Calculated properties

[PBEsol] orthorhombic ordered W0.5Mo0.5Si2 in Cmme, No. 67: volume of the conventional unit cell = 319.2 Å³, number of atoms in the cell = 24
[r2SCAN] cubic V6RuCo in Pm-3, No. 200: volume of the conventional unit cell (8 atoms) = 103.2 Å³
[optB88-vdW] trigonal InGe2SbSe5 in P3m1, No. 156: volume of the conventional unit cell = 242.8 Å³, number of formula units Z = 1
[r2SCAN] monoclinic K2NbO3(OH) in Cc, No. 9: volume of the conventional unit cell (Z = 4) = 424.3 Å³
[SevenNet-l3i5 (machine-learned potential)] AlGaN2 in P-3m1: volume of the conventional unit cell = 108.8 Å³, number of formula units Z = 3
[PBE] Ir in Im-3m: volume of the conventional unit cell = 30.17 Å³, number of atoms in the cell = 2, volume per atom = 15.08 Å³
[HSE06] ZnGe5As2 in P-4m2: volume of the conventional unit cell = 183.2 Å³, number of atoms in the cell = 8
[r2SCAN] monoclinic V4Mo2In3C3 in C2/c, No. 15: volume of the conventional unit cell (48 atoms) = 658.6 Å³
[r2SCAN] AuRhO2 in R-3m: volume of the conventional unit cell (hexagonal axes) = 152.9 Å³, number of atoms in the cell = 12
[PBEsol] CuCoPtNi in Pmmm: volume of the conventional unit cell (4 atoms) = 48.04 Å³
[SCAN+rVV10] monoclinic HSbTe2 in C2/m, No. 12: volume of the conventional unit cell (Z = 4) = 454.7 Å³
[r2SCAN] trigonal CdGe2Te3 in P-3m1, No. 164: volume of the conventional unit cell (Z = 1) = 163.1 Å³
[r2SCAN] cubic FeIrGaGe in F-43m, No. 216: volume of the conventional unit cell = 217.4 Å³, number of formula units Z = 4
[r2SCAN] Ag: volume of the conventional unit cell (4 atoms) = 69.14 Å³, volume per atom = 17.28 Å³
[r2SCAN] rhombohedral NiCoS2 in R-3m, No. 166: volume of the conventional unit cell (hexagonal axes) = 184.7 Å³, number of formula units Z = 3
[r2SCAN] orthorhombic RaNi2P4 in Immm, No. 71: volume of the conventional unit cell (14 atoms) = 251.9 Å³
[SevenNet-0+D3(BJ) (machine-learned potential)] cubic YSeCl in F-43m, No. 216: volume of the conventional unit cell (12 atoms) = 297.1 Å³
[PBE] KLiBr2 in P4/mmm: volume of the conventional unit cell (4 atoms) = 123.6 Å³
[r2SCAN] tetragonal ZrMoAl6 in P4/mmm, No. 123: volume of the conventional unit cell = 128.2 Å³, number of atoms in the cell = 8
[HSE06] hexagonal Zr2S in P6_3/mmc, No. 194: volume of the conventional unit cell = 120.8 Å³, number of formula units Z = 2
[r2SCAN] monoclinic Ba6YCu3O11 in Cm, No. 8: volume of the conventional unit cell (42 atoms) = 709.4 Å³
[SevenNet-l3i5 (machine-learned potential)] Sr2Ti2As2OF2 in I4/mmm: volume of the conventional unit cell (18 atoms) = 325.1 Å³
[PBEsol] Y2SnC in R-3m: volume of the conventional unit cell (hexagonal axes) = 261.3 Å³, number of atoms in the cell = 12
[HSEsol] orthorhombic Y2Co4AlGa3 in Amm2, No. 38: volume of the conventional unit cell = 309.7 Å³, number of formula units Z = 2
[r2SCAN+rVV10] hexagonal PbCl2 in P-6, No. 174: volume of the conventional unit cell = 551.2 Å³, number of formula units Z = 7
[HSE06] zinc-blende CdS: volume of the conventional unit cell (Z = 4) = 204.0 Å³, volume per atom = 25.50 Å³
[r2SCAN] NaAlS2 in C2: volume of the conventional unit cell (Z = 4) = 521.6 Å³, volume per atom = 32.60 Å³
[PET-OMAD-S (machine-learned potential)] tetragonal Cs2AuAlI6 in P4/mmm, No. 123: volume of the conventional unit cell = 373.5 Å³, number of formula units Z = 1, volume per atom = 37.35 Å³
[SCAN+rVV10] trigonal InGa3N3As in P3m1, No. 156 (remark: doubtful: the cell isn't fully relaxed): volume of the conventional unit cell (Z = 1) = 118.8 Å³
[PBEsol] rhombohedral MgCd2WO6 in R3, No. 146: volume of the conventional unit cell (hexagonal axes, Z = 3) = 347.1 Å³
[HSE06+D3] cubic SiF4 in I-43m, No. 217 (remark: doubtful: two programs disagree under rVV10): volume of the conventional unit cell (10 atoms) = 159.8 Å³
[MACE-MPA-0 (machine-learned potential)] cubic FePtNi2 in F-43m, No. 216: volume of the conventional unit cell = 202.6 Å³, number of atoms in the cell = 16